CaZr(SO4)3 in R3c, self-trapped hole
functional: r2SCAN
trapping energy E_trap: 1.27 eV
level position above the VBM: 2.96 eV
lattice deformation energy: 1.69 eV

CsTeSe3 in P21/c, electron trapped by its own lattice distortion
functional: r2SCAN+rVV10
trapping energy E_trap: 0.08 eV
Ec − Et: 0.81 eV
lattice deformation energy: 0.73 eV

CaGeSiO5 in C2/c, electron trapped by its own lattice distortion
functional: r2SCAN
trapping energy E_trap: 0.30 eV
Ec − Et: 1.99 eV
lattice deformation energy: 1.69 eV
hopping barrier: 0.29 eV

Li8PbO6 in R-3, self-trapped electron
functional: r2SCAN
trapping energy E_trap: 0.67 eV
Ec − Et: 1.96 eV
lattice deformation energy: 1.29 eV

Ba2Ca(BO3)2 in C2/m, self-trapped hole polaron
functional: r2SCAN
trapping energy E_trap: 0.69 eV
level position above the VBM: 1.89 eV
lattice deformation energy: 1.20 eV

3R-WSe2 in R3m, self-trapped hole
functional: r2SCAN+rVV10
remark: no self-trapped carrier was found
trapping energy E_trap: 0.00 eV

Zn2P2S6 (zinc phosphorus trisulfide) in C2/m, self-trapped hole polaron
functional: r2SCAN+rVV10
remark: no self-trapped carrier was found
trapping energy E_trap: 0.00 eV

Te2O3F2 in P-1, self-trapped hole polaron
functional: r2SCAN+rVV10
trapping energy E_trap: 0.60 eV
level position above the VBM: 1.75 eV
lattice deformation energy: 1.15 eV
hopping barrier: 0.29 eV

C17H15N3O4S in P-1, self-trapped electron
functional: r2SCAN+rVV10
trapping energy E_trap: 0.18 eV
Ec − Et: 0.50 eV
lattice deformation energy: 0.32 eV

ordered Mg0.5Cd0.25Zn0.25O in I-42m, electron trapped by its own lattice distortion
functional: r2SCAN
remark: no self-trapped carrier was found
trapping energy E_trap: 0.00 eV

K3AlAs2 in P-1, self-trapped electron
functional: r2SCAN+rVV10
remark: no self-trapped carrier was found
trapping energy E_trap: 0.00 eV

orthorhombic dicalcium stannide, electron trapped by its own lattice distortion
functional: r2SCAN
remark: no self-trapped carrier was found
trapping energy E_trap: 0.00 eV